We ran GFN1-xTB (tight binding) on zinc-blende Si₀.₅Sn₀.₅ and found that its volume of the unit cell is 219.5 Å³ and its number of atoms in the cell is 8.